DFT results

* C₁₀H₁₀Br₂O₆ (space group Cc, no. 9): r2SCAN+rVV10 formation energy relative to the convex hull 264 meV atom⁻¹, energy of cohesion 4.72 eV per atom, ρ 2.12 g/cm³
* CaAs₂O₆ (space group P-31m, no. 162): r2SCAN formation energy relative to the convex hull 0.0 meV atom⁻¹, energy of cohesion 4.70 eV per atom, ρ 4.59 g/cm³
* Cs₂AgHgCl₅ (space group Cmc2₁, no. 36): r2SCAN+rVV10 formation energy -1.47 eV per atom
* Hf₂Pd₂Ga₃ (space group C2/m, no. 12): r2SCAN unscreened plasma energy of the conduction electrons 3.48 eV, minimum Drude plasma frequency over polarization directions 2.68 eV, lowest bulk plasmon energy 14.98 eV, solar absorptance of an opaque sample 43 %, visible light transmission (VLT) through a 10 nm film 18 %, energy width ΔE of the hyperbolic window 0.00 eV
* ScNb2Rh9 (space group P4/mmm): r2SCAN unscreened plasma energy of the conduction electrons 5.44 eV, minimum Drude plasma frequency over polarization directions 4.94 eV, lowest bulk plasmon energy 9.75 eV, solar absorptance of an opaque sample 35 %, visible light transmission (VLT) through a 10 nm film 12 %, energy width ΔE of the hyperbolic window 0.00 eV
* ordered CuIn₀.₅Ga₀.₅Te₂ (space group I-4, no. 82), electrons: HSE06 + SOC absolute Seebeck coefficient S(T = 900 K) at doping level N = 1e+18 cm⁻³ -506 μV/K, absolute Seebeck coefficient S(T = 900 K) at doping level N = 1e+19 cm⁻³ -329 μV/K, absolute Seebeck coefficient S(T = 900 K) at doping level N = 1e+20 cm⁻³ -204 μV/K, absolute Seebeck coefficient S(T = 900 K) at doping level N = 1e+21 cm⁻³ -101 μV/K
* zinc aluminate (001) with a rhodium (111) overlayer: r2SCAN+rVV10 (remark: this method failed a lab check: a work of adhesion's change between two substrates) separation work 1.13 J m-2, work of adhesion (lesser of the work of separation and twice the metal surface energy) 1.13 J m-2, wetting angle θ 125 degrees
* Sr₂PbSi₃O₉ (space group P-1, no. 2): r2SCAN electric field gradient (EFG) Vzz at lead nuclei 17.1 ×10²¹ V/m², asymmetry parameter η of the Pb EFG tensor 0.85
* Co₂WAl (space group P4/mmm, no. 123): r2SCAN electric field gradient (EFG) Vzz at cobalt nuclei 0.56 ×10²¹ V/m², asymmetry parameter η of the Co EFG tensor 0.00, magnitude of the Co quadrupole coupling constant 5.64 MHz, position of the highest-frequency peak in the cobalt NQR spectrum 1.21 MHz, electric field gradient (EFG) Vzz at tungsten nuclei 9.38 ×10²¹ V/m², asymmetry parameter η of the W EFG tensor 0.00
* Y₃SnN (space group Pm-3m, no. 221): r2SCAN computed energy gap including spin-orbit interaction 0.00 eV
* TaW2Co (space group Fm-3m): BEEF-vdW (remark: not the ground state; without LO-TO splitting) highest optical phonon frequency at Γ 202 cm-1
* PtAg₅ (space group P-6m2, no. 187): PBEsol average volume per atom 16.3 Å³/atom